C32H34N4O2 [P-1, no. 2] by r2SCAN+rVV10 -> Vzz at the O nucleus 19.9 ×10²¹ V/m², asymmetry parameter of the electric field gradient at O 0.95, magnitude of e²qQ/h at the O site 12.3 MHz, position of the highest-frequency peak in the oxygen NQR spectrum 3.28 MHz
Sc3As2Te [P63/mmc, no. 194] by PBEsol -> atomic volume 21 A^3/atom
Sr3GeO (010) covered by Nb (100) by r2SCAN+rVV10 -> shortest nearest-neighbour distance across the interface 2.15 Å, interface dipole potential step ΔV 1.77 eV
EuFe2P2 [I4/mmm, no. 139], neutral P vacancy, 25-atom cell, from the pure elements by PET-OMat-S (machine-learned potential) -> energy of formation 4.1 eV